DFT results

At the PET-OMAD-S (machine-learned potential) level, the strontium calcium cadmium telluride SrCa₄CdTe₆ (space group #12) shows a unit cell volume (24 atoms) of 750.9 Å³.
According to r2SCAN+U, the gadolinium chromium tantalum oxide Gd₂CrTaO₇ (space group #74) has a unit cell volume (Z = 4) of 543.0 Å³.
At the r2SCAN level, the cesium indium tungsten oxide CsInW₂O₈ (space group #164) shows a unit cell volume of 244.7 Å³ and a number of atoms in the cell of 12.
According to r2SCAN, the Er-Ni-In compound Er₅Ni₂In₄ (space group #55) has a unit cell volume of 494.1 Å³ and a number of formula units Z of 2.